Computed values

At the r2SCAN+rVV10, harmonic level, Ti₂CF₂ (space group P3̄m1, trigonal) shows a ratio of upper to lower edge energy of the lowest-energy phonon gap with the r2SCAN meta-GGA (taken as 1 if gapless) of 1.11, a zero-point energy (r2SCAN) of 67.4 meV/atom and an entropy of lattice vibrations at 298 K at the r2SCAN level of 86.0 J/(mol K).